{"compound": "Ag4Bi4O4S5", "space_group": "I4/mmm", "system": "(001) surface", "method": "r2SCAN+rVV10", "work function [eV]": 6.53}
{"compound": "Pd8SbSe2", "space_group": "C2/m", "system": "(100) surface plane, 20.9 Å thin film", "method": "HISS", "remark": "doubtful: the k-mesh, or the interpolation on it, may be too coarse", "work function [eV]": 4.99}
{"compound": "YMg4Pd", "space_group": "Cmcm", "system": "(001) surface plane", "method": "DFT (r2SCAN)", "work function [eV]": 3.30}
{"compound": "Y3Ru2In", "space_group": "P4/mmm", "system": "(110) surface plane, 9.7 Å thin film", "method": "hybrid DFT (HSE06)", "work function [eV]": 3.53}
{"compound": "Cr3Pt", "space_group": "Pm-3n", "system": "(111) surface plane, 3 Cr termination above Pt", "method": "DFT (r2SCAN)", "work function [eV]": 3.95}
{"compound": "MnAu", "space_group": "P4/mmm", "system": "(110) surface plane", "method": "DFT (r2SCAN)", "work function [eV]": 4.60}
{"compound": "Cu5Ge2", "space_group": "Cmcm", "system": "(041) surface plane", "method": "DFT (r2SCAN)", "work function [eV]": 4.60}
{"compound": "CrRu6Al5", "space_group": "Cmmm", "system": "(001) surface plane, 3 Al termination above 3 Ru", "method": "DFT (r2SCAN)", "work function [eV]": 3.00}
{"compound": "Mo4Cr5", "space_group": "I4/mmm", "system": "(110) surface plane, 18.9 Å thin film", "method": "hybrid DFT (HSE06)", "work function [eV]": 4.84}
{"compound": "Fe2Co", "space_group": "I4/mmm", "system": "(110) surface plane", "method": "DFT (r2SCAN)", "work function [eV]": 4.88}
{"compound": "TiAl2", "space_group": "I41/amd", "system": "(001) surface", "method": "DFT (r2SCAN)", "work function [eV]": 4.32}
{"compound": "TaFeSi", "space_group": "Pnma", "system": "(100) surface plane, 6.1 Å thin film", "method": "DFT-LDA", "remark": "doubtful: the result may owe much to the strain of another method's geometry", "work function [eV]": 4.85}
{"compound": "Zr4AgN2", "space_group": "Cmcm", "system": "(130) surface plane", "method": "DFT (r2SCAN)", "work function [eV]": 3.62}
{"compound": "Sc2TaRu3", "space_group": "Cmmm", "system": "(130) surface plane, a half-occupied layer of Ru termination above Sc2Ta", "method": "DFT (r2SCAN)", "work function [eV]": 3.69}
{"compound": "K3Tl3Bi2", "space_group": "Cmcm", "system": "(010) surface plane", "method": "DFT (r2SCAN)", "work function [eV]": 2.47}
{"compound": "NbCoGe", "space_group": "Pnma", "system": "(100) surface plane, 9.4 Å thin film", "method": "DFT (r2SCAN)", "work function [eV]": 4.78}
{"compound": "MnFe2PdNi2", "space_group": "P4/mmm", "system": "(110) surface plane, 7.4 Å thin film", "method": "BEEF-vdW", "work function [eV]": 4.64}
{"compound": "Mn3Ni", "space_group": "P6_3/mmc", "system": "(10-10) surface plane, 4.3 Å thin film", "method": "vdW-DF2", "work function [eV]": 5.17}
{"compound": "Fe6GaSi", "space_group": "P4/mmm", "system": "(100) surface plane, Fe3Ga termination above Fe3Si", "method": "DFT (r2SCAN)", "work function [eV]": 4.79}
{"compound": "FeCo3Ni2", "space_group": "P3m1", "system": "(11-20) surface plane, 7.4 Å thin film", "method": "HISS", "remark": "doubtful", "work function [eV]": 4.16}
{"compound": "FeIr4", "space_group": "I4/m", "system": "(121) surface plane", "method": "r2SCAN+rVV10", "work function [eV]": 5.40}
{"compound": "TiIr", "space_group": "Cmmm", "system": "(110) surface plane", "method": "DFT (r2SCAN)", "work function [eV]": 4.37}
{"compound": "Y5Ni2", "space_group": "C2/c", "system": "(100) surface, no spin", "method": "DFT (r2SCAN)", "work function [eV]": 2.87}
{"compound": "Ti2Sn3SSe9", "space_group": "Cm", "system": "2D form, number of layers: 2", "method": "DFT-LDA", "work function [eV]": 6.00}
{"compound": "BaSr2FeO5", "space_group": "Immm", "system": "(013) surface plane, O termination above SrO", "method": "DFT (r2SCAN)", "work function [eV]": 3.76}
{"compound": "L10 PdZn", "system": "(101) surface plane, PdZn termination above PdZn", "method": "DFT (r2SCAN)", "work function [eV]": 4.73}
{"compound": "Co2Ni", "space_group": "Cmcm", "system": "(100) surface plane, Ni termination above Co", "method": "DFT (r2SCAN)", "work function [eV]": 4.46}
{"compound": "Ni2HfGe", "space_group": "Fm-3m", "system": "(111) surface plane, non-spin-polarized", "method": "DFT (r2SCAN)", "work function [eV]": 4.85}
{"compound": "Y4Ge2N", "space_group": "I4/mmm", "system": "(101) surface plane", "method": "DFT (r2SCAN)", "work function [eV]": 2.46}
{"compound": "MgHg2", "space_group": "I4/mmm", "system": "(110) surface", "method": "DFT (PBEsol)", "work function [eV]": 4.02}
{"compound": "MnBe2", "space_group": "P6_3/mmc", "system": "(10-10) surface plane, 2 Be termination above 2 Be and 2 Be", "method": "DFT (r2SCAN)", "work function [eV]": 4.97}
{"compound": "BaPd2SnSb", "space_group": "P21/m", "system": "(010) surface, 9.3 Å film", "method": "DFT (r2SCAN)", "work function [eV]": 3.83}